[r2SCAN] LiGdPt4 [F-43m]: magnetization = 0.79 T, spin polarization of the density of states at the Fermi level = 14 %
[r2SCAN] BaIrO6Te [P312]: magnetization = 0.083 T
[r2SCAN] BaCu3O12Rh4 [Im-3]: magnetization = 0.056 T, spin polarization of the density of states at the Fermi level = -74 %
[r2SCAN] CoCuSi2Y [I-4m2]: magnetization = 0.22 T, spin polarization of the density of states at the Fermi level = -9 %
[r2SCAN+U] hexagonal perovskite Ba8CoNb6O24: magnetization = 0.063 T
[r2SCAN] CdIn2Na3O6 [C2/m]: magnetization = 0.078 T, spin polarization of the density of states at the Fermi level = -100 %
[r2SCAN] Am2O7ScTa [Imma]: magnetization = 0.96 T
[r2SCAN] Fe2GaNi9 [P4/mmm]: magnetization = 1.04 T, spin polarization of the density of states at the Fermi level = -45 %